First-principles data

LiScPdPt [F-43m, No. 216] by PBEsol → cell volume per atom 15.2 Å³ per atom
ScAlN2 [R-3m, No. 166], +0.8% (0001) biaxial strain by PET-OMAD-S+D3(BJ) (machine-learned potential) → energy relative to the unstrained structure 2.062 meV atom⁻¹, average in-plane stress (σxx + σyy)/2 (tensile > 0) 4.287 GPa
La3Cd2Hg [P-3m1, No. 164] by r2SCAN → mass density 7.754 g/cc, mean NN distance 3.358 Å, unit-cell edge length a 5.544 Å, cell parameter along the c axis 6.774 Å, mean Cd–neighbor distance (8 nearest neighbors) 3.402 Å, mean Hg–neighbor distance (8 nearest neighbors) 3.377 Å
GaAlN2 [R3m, No. 160] by GLLB-SC → CBM effective mass 0.24 m_0
KSn2Br5 [I4/mcm, No. 140] by the RPA on the volume (on PBEsol's orbitals) → volume in the random-phase approximation 31.04 Å³ per atom
Ti2AlC MAX phase [P6_3/mmc, No. 194], +1.5% (0001) biaxial strain by r2SCAN → density of states within about 0.2 eV of the Fermi energy 0.328 states/eV per atom, energy relative to the unstrained structure 6.802 meV atom⁻¹, average in-plane stress (σxx + σyy)/2 (tensile > 0) 5.144 GPa
NaBaFe2O6 [C2/m] by r2SCAN → mass density 4.50 g/cc, energy above the convex hull of competing phases 99 meV atom⁻¹, crystal binding energy relative to isolated atoms 4.73 eV atom⁻¹
Zn2BeSi2O7 [P-42_1m, No. 113] by r2SCAN → cell volume per atom 10.5 Å³ per atom
rock-salt InTe by AM05 → E_form -0.31 eV atom⁻¹ [experiment: InTe (I4/mcm): formation enthalpy -17.2 kcal/mol (298 K)]
BaAcAg2 [P2_1/m, No. 11] by r2SCAN → magnetic moment per atom 0.00 μ_B/atom
PtS2 [P6_3mc, No. 186] by HSE06 → theoretical minimum direct band gap 1.83 eV
AgAl [P-3m1] by r2SCAN → lowest Γ-point phonon frequency excluding acoustic modes (imaginary reported as negative) 54.97 cm⁻¹, phonon contribution to the basal-plane electrical resistivity at 300 K 7.777 μΩ-cm, e-ph resistivity at 300 K (I ∥ c) 9.896 μΩ-cm, electron-phonon coupling strength λ 0.337, electron MFP at 300 K 19.54 nm